r²SCAN shifted to the HSE06 gap run on Ru2MgO6 [P42/mnm] finished: refractive index in the long-wavelength limit = 3.27, electronic contribution to the dielectric constant = 10.7, RI at 589 nm = 3.88, Δn(λ → ∞) = 0.319, Δn(589 nm) = 1.469, energy at which direct absorption first reaches 1 per micrometre = 1.50 eV
r²SCAN+U run on AuCoRb2O4 [Amm2] finished: average QTAIM atomic volume of Rb = 27.1 Å3, average QTAIM atomic volume of Co = 14.0 Å3, average QTAIM atomic volume of Au = 23.5 Å3, average QTAIM atomic volume of O = 16.4 Å3
r²SCAN+rVV10 run on Ag5BaSe4 [Immm] finished: R at λ = 450 nm = 25 %, R at λ = 550 nm = 23 %, R at λ = 633 nm = 19 %, R at λ = 650 nm = 19 %
DFT-r2SCAN run on VZn2BiO6 [P-1] finished: elastic shear modulus = 33.5 GPa, Young modulus = 88.7 GPa, Poisson's ratio σ = 0.32, mass density = 6.22 g/cc, hydrostatic bulk modulus = 80.7 GPa, universal anisotropy = 0.56
DFT-HSE06 run on FeZn2SbO6 [P21/m] finished: highest Fe on-site moment magnitude within atom-centered spheres = 4.06 μB
DFT-r2SCAN run on Ga2NiMgBa [P4/mmm] finished: interband ε_2 at 3 eV = 14, interband ε_2 at 5 eV = 5.2
DFT-HSE06 run on ordered CdSe0.5Te0.5 [Cm], on the lattice of Sn2SeTe finished: calculated lowest direct band-gap energy E_dir = 1.433 eV
r²SCAN+rVV10 run on Pnma IrSi(101) on Pmn21 Cu2CdSiSe4(010) finished: minimum interfacial distance = 2.42 Å
DFT-r2SCAN run on Ir3Ni2Sr [P6/mmm] finished: absolute value of the nuclear quadrupole coupling constant of nickel = 3.68 MHz, highest nuclear quadrupole resonance frequency of nickel = 1.84 MHz
DFT-r2SCAN run on CaGeIrO5 [C2/c] finished: effective mass of electrons = 0.51 m0
DFT-r2SCAN run on YPd3Ge2 [P63/mmc] finished: free-carrier plasma energy without interband screening = 5.30 eV, unscreened plasma energy (minimum over polarisation directions) = 3.18 eV, lowest plasmon frequency = 14.18 eV, plasmonic FOM (−Re ε/Im ε) at 633 nm = 0.64, solar energy absorption of an opaque layer = 35 %, daylight transmission at 10 nm thickness = 40 %
r²SCAN with HSE06 band edges run on ZrOs deposited on α-Ga2O3(0001) (remark: this method failed its lab check) finished: electron barrier height = 0.03 eV, hole barrier height = 4.60 eV
SOGGA run on Mn6N [C2/m], neutral N interstitial, 28-atom cell finished: density of states within about 0.4 eV of the Fermi energy = 1.175 states/eV per atom
DFT-r2SCAN run on YB5O9 [P21/c] finished: E_hull = 0.0 meV per atom, atomisation energy per atom = 6.87 eV per atom, mass density = 3.44 g/cc
r²SCAN with HSE06 band edges run on KZn2BO3Cl2 [R32], N substitutional on O, in the growth that favours it most finished: E_form at the VBM (q = 0) = 2.23 eV, E_form at the VBM (q = -1) = 5.33 eV
r²SCAN+rVV10 run on C34H22S4 [C2/m] finished: per-atom electron population of the occupied C(2p) states = 3.1, per-atom electron population of the occupied H(1s) states = 0.7, VBM-referenced center of mass of the occupied H 1s partial DOS = -6.96 eV, per-atom electron population of the occupied S(3p) states = 3.9, VBM-referenced center of mass of the occupied S 3p partial DOS = -4.53 eV
r²SCAN with HSE06 band edges run on La2WO6 [Pmn21], Ni on W's site, site 4b at 0.17 0.73 0.99 (remark: further charges may be stable) finished: ZPL of the conduction-band-to-defect transition (initial charge state 0) = 2.66 eV, relaxation energy E_rel (electron capture, initial charge 0) = 0.86 eV, average phonon energy for electron capture in charge state 0 = 63 meV, lower bound on the Huang–Rhys factor S for electron capture in charge state 0 = 13.6, classical activation energy for non-radiative electron capture by a centre of charge 0 = 0.95 eV, emission peak energy for radiative electron capture in charge state 0 = 1.81 eV
r²SCAN+rVV10 run on MgAg2SiSe4 [I-4] finished: mass density = 4.90 g/cc, decomposition energy (negative if stable) = 32 meV per atom, atomisation energy per atom = 3.56 eV per atom
G0W0 from r²SCAN (with r²SCAN's spin-orbit coupling added) run on WCsNSe2 [Pbcm] finished: calculated min. direct gap (G0W0, incl. SOC) = 2.20 eV, calculated difference between the direct and fundamental band gaps (G0W0+SOC) = 0.02 eV
r²SCAN+rVV10 run on tetragonal pentamolybdenum trisilicide (110)/cubic aluminum phosphide (110) junction finished: minimum interfacial distance = 2.28 Å, interface dipole potential = -0.0323 eV
DFT-r2SCAN run on Zn2ScY [P4/mmm] finished: average interband ε₂ between 800 and 2500 nm = 18
r²SCAN+rVV10 run on BaSrGeSe4 [P21/m] finished: effective mass of electrons = 0.87 m0
DFT-r2SCAN run on Sn2InRh2 [Pmmn] finished: elastic shear modulus = 42.0 GPa, Young modulus = 113 GPa, Poisson's ratio σ = 0.35, mass density = 9.55 g/cc, hydrostatic bulk modulus = 126 GPa, universal anisotropy = 0.09
HISS run on ScCsS2 [P63/mmc], -4.5% uniaxial strain along [1-100], other dimensions held finished: frequency of the lowest Γ-point optical mode (negative values denote imaginary frequencies) = 51.34 cm-1
r²SCAN+U run on Li2FeF4 [Cmmm] finished: cell volume per atom = 14.5 Å3/atom
HSE06 + SOC run on Na3BS3 [C2/c], hole-type charge carriers finished: S (900 K, doping 1e+18 cm⁻³) = 810 μV/K, S (900 K, doping 1e+19 cm⁻³) = 611 μV/K, S (900 K, doping 1e+20 cm⁻³) = 413 μV/K, S (900 K, doping 1e+21 cm⁻³) = 213 μV/K
HSE06 + SOC run on InSb2S4F [C2/m] finished: 900 K conductivity-to-relaxation-time ratio (undoped) = 8e-05 ×10¹⁸ per Ω m s
DFT-r2SCAN run on Pt5MnSc4 [P4/mmm] finished: absorption cross section per particle volume (C_abs/V) for a small sphere immersed in water, 400 to 700 nm = 30 μm²/μm³, absorption cross section per particle volume (C_abs/V) for a small sphere immersed in water, 700 to 1350 nm = 5.5 μm²/μm³
r²SCAN+rVV10 run on Zn2Sr2BaSi2 [R-3m] finished: electron population outside the atomic regions per formula unit = 0.44
DFT-r2SCAN run on Ga4PtSc5 [P4/mmm] finished: nearest-neighbour Sc–Pt distance = 2.84 Å, nearest-neighbour Sc–Ga distance = 2.89 Å
DFT-r2SCAN run on Ga4Pt2SrBa [Amm2] finished: elastic constant C44 = 14.9 GPa, elastic constant C55 = 22.7 GPa, elastic constant C66 = 50.2 GPa
DFT-r2SCAN run on Ga5Ba [P6/mmm] finished: cell length a = 4.578 Å, cell length c = 7.412 Å, mass density = 5.999 g/cc, mean nearest-neighbor separation = 2.846 Å, shortest interatomic contact = 2.643 Å